Computed values

With DFT (r2SCAN), we obtain for β-SrGe(PO4)2 a 46 component of the elastic stiffness tensor in Voigt notation of -12.2 GPa.
Calculations on trigonal PbPmInBr6 (No. 163) with hybrid DFT (HSE06) (remark: 4f levels left out) yield a calculated minimum vertical gap between the valence and conduction bands of 3.78 eV.